Computed values

## O4SrW (space group P21/c)
r2SCAN results
magnetic moment: 0.00 μB per formula unit

## AsRb3Te3 (space group C2/c)
r2SCAN+rVV10 results
magnetic moment per formula unit: 0.00 μB

## Y6CoIr (space group Pmc21)
r2SCAN results
total magnetic moment per formula unit: 0.00 μB

## Al6Cu6Gd (space group Immm)
PBE+U results
net magnetic moment: 0.00 μB per formula unit

## LiMgPd (space group P4/nmm)
r2SCAN results
net moment: 0.00 μB/formula unit

## Sr3Ag2 (space group R-3)
r2SCAN+rVV10 results
total magnetic moment: 0.00 μB per formula unit

## Sr3WO6 (space group Pnma)
r2SCAN+U results
total spin moment per formula unit: 0.00 μB

## CCuLaN2S (space group Cmcm)
HSEsol results
magnetic moment: 0.00 μB/formula unit

## Nb3Al (space group P42/n)
r2SCAN results
net magnetic moment per formula unit: 0.00 μB

## CGaV2 MAX phase
r2SCAN results
magnetic moment: 0.00 μB/formula unit

## BiCrPaO6 (space group P-31c)
r2SCAN results
net magnetic moment: 0.00 μB/formula unit

## B2 CoFe (space group Pm-3m)
r2SCAN results
net moment per formula unit: 4.77 μB

## pyrochlore Mn2O7Y2
r2SCAN+U results
total magnetic moment: 6.00 μB/formula unit

## Co7Ir (space group P4/mmm)
HSE06 results
remark: another spin order may be lower
net moment: 14.96 μB/formula unit

## Fe6Mn2Ta (space group R-3)
r2SCAN results
net moment: 20.95 μB per formula unit

## Cu2NiSiO5 (space group C2/m)
r2SCAN+rVV10 results
remark: other calculations of this phase find no net moment
magnetic moment: 4.00 μB per formula unit